Compound	Symmetry	System	Functional	Remark	Result	experimental value
Hf3Bi2Sb	Cmcm	-	DFT (PBEsol)	-	θ_D from elastic constants 251.6 K	-
Nb3Ag2Se6Te(010) slab	Amm2	thickness t = 5.1 Å	DFT (PBEsol)	-	near-Fermi-level density of states (DOS, window half-width ≈ 0.2 eV) 0.444 states/eV per atom	-
CrMnCuAu intermetallic	I-4m2	-	r2SCAN meta-GGA	-	reflectivity for light of wavelength 450 nm 50 %; reflectivity for light of wavelength 550 nm 50 %; reflectivity for light of wavelength 633 nm 51 %; reflectivity for light of wavelength 650 nm 51 %	-
sodium barium arsenide NaBaAs	P-62m	-	r²SCAN+rVV10	-	heat of formation -1.08 eV atom⁻¹	-
Y3Au3Sb4	I-43d	-	HSE06 hybrid DFT	-	theoretical direct gap E_g^dir 1.11 eV; theoretical band gap including spin-orbit coupling 0.89 eV; theoretical smallest same-k valence-to-conduction gap with SOC 0.98 eV	-
TlYSSe	P-6m2	-3.6% [0001] uniaxial strain	DFT-LDA	-	theoretical smallest direct gap 1.840 eV	-
Nb3W6Ta2Mo intermetallic	Immm	-	TASK	-	near-Fermi-level density of states (DOS, window half-width ≈ 0.4 eV) 0.546 states/eV per atom	-
Mg3CoPd2In3 intermetallic	P-62m	-	r2SCAN meta-GGA	metallic, and in good metals electrons carry most of the heat	bulk/shear modulus ratio 2.20; longitudinal acoustic velocity 4.31 km/s; transverse sound velocity 2.29 km/s; mean sound velocity v_m 2.56 km/s; θ_D 291 K; minimum lattice thermal conductivity 0.72 W m-1 K-1	-
GaSiTe3	P-31m	-	r²SCAN+rVV10	-	volume per atom 29.2 Å³ per atom	-
epsilon1-copper germanide(001) slab	Pmmn	thickness t = 9.0 Å	vdW-DF3-opt1	-	workfunction 4.75 eV	Cu3Ge (ε1, orthorhombic, Pmmn): work function 4.47 eV (film, epitaxial on c-plane sapphire, average, calibrated against HOPG, KPFM)
SrScGa2Al2 intermetallic	P-3m1	-	r2SCAN meta-GGA	-	CIE L* 76; a* coordinate in CIELAB color space 2; b* coordinate in CIELAB colour space 1; CIELAB chroma C* 2	-
PdIn intermetallic	P2_13	-	r2SCAN meta-GGA	doubtful	near-Fermi-level density of states (DOS, window half-width ≈ 0.2 eV) 0.273 states/eV per atom	-
C11H13NO	P21	-	r²SCAN+rVV10 shifted to the HSE06 gap	-	static refractive index n(0) 1.73; electronic part of the relative permittivity (ε_el) 2.98; refractive index at a wavelength of 589 nm 1.76; optical birefringence (λ → ∞) 0.205; birefringence Δn at 589 nm 0.232; Abbe's number 26	-
Rb3AsF6Cl2	C2/m	-	r2SCAN meta-GGA	-	splitting of the top two valence bands 0.06 eV	-
NbNi5	P-62m	-	HSE06 hybrid DFT	-	volume per atom 11.5 Å³ per atom	-
Y3Sb2Se	P-3m1	(11-20) surface, 6.4 Å film	r²SCAN+D3(BJ)-ATM	-	workfunction 3.53 eV	-
CaPdGa intermetallic	P2_1/c	(100) plane strained biaxially by +3%	r2SCAN meta-GGA	-	a-axis lattice constant 5.794 Å; b-axis lattice constant 5.971 Å; c 8.168 Å; density 5.607 g/cc; average nearest-neighbor distance 2.660 Å; shortest center-to-vertex distance in the Ga coordination polyhedron 2.483 Å	-
Al2Ga2AsP2Sb	Cmm2	-	PET-OMAD-S (machine-learned potential)	-	incompressibility 67 GPa	-
LaCeHgO2	I4mm	-	r2SCAN meta-GGA	-	La quadrupolar asymmetry parameter η_Q 0.00; O quadrupolar asymmetry parameter η_Q 0.64	-
LaOF (100) [P4/nmm]/La2O3 (110) [Ia-3] interface	-	-	r²SCAN+rVV10 with HSE06 band edges	-	VBO (LaOF − La2O3) -0.28 eV; CBO (LaOF − La2O3) 1.20 eV	-
C24H23NO5S	P1	-	r2SCAN meta-GGA	-	non-SOC r2SCAN band gap 2.33 eV	-
ZnAl2SeS3	P1	-	r2SCAN meta-GGA	-	normalized first moment of the occupied S 3p projected density of states about the VBM -2.38 eV	-
Sr2Ni2Si5Ge	Amm2	-	DFT (PBEsol)	-	lowest zone-center optical phonon frequency (negative if imaginary) 109.7 1/cm	-
Na3VCO7P	P2_1/m	-	HSE06 hybrid DFT	-	maximum absolute site-projected moment within V spheres 2.27 Bohr magnetons	-